Calculated properties

- KPtCrF6 (F-43m): r²SCAN+U unit cell volume 554.0 Å³, number of atoms in the cell 36
- Ni₄Pd (Immm): PBE volume of the unit cell (Z = 2) 118.8 Å³
- Ni₁₁Fe₂O₁₄ (P1̄): HSE06 cell volume V 254.6 Å³, number of formula units Z 1, volume per atom 9.430 Å³
- Ti₆Sn₂O (Fm3̄m): r²SCAN+rVV10 volume of the conventional unit cell 571.8 Å³, number of atoms in the cell 36, volume per atom 15.88 Å³
- Sc₃Ti₂N₄ (C2/m): r2SCAN unit cell volume (Z = 2) 212.6 Å³
- TaVGe (P-62m): PBEsol cell volume V (Z = 3) 135.0 Å³
- Sc₂RuIr (Fm3̄m): HSE06 volume of the conventional unit cell (Z = 4) 260.9 Å³
- WMo₃N₄ (P6̄m2): PET-MAD-S 1.6 (machine-learned potential) unit-cell volume 80.51 Å³, number of formula units Z 1
- cubic potassium tantalate: LAK cell volume (Z = 1) 64.62 Å³, volume per atom 12.92 Å³
- ZrTaSi (I4/mmm): r2SCAN unit-cell volume (Z = 4) 217.8 Å³
- TiWSi₄ (F222): PBEsol cell volume V 326.4 Å³, number of atoms in the cell 24
- Sr₂Ca₂As₂O (I4/mmm): r²SCAN+rVV10 unit-cell volume 339.8 Å³, number of atoms in the cell 14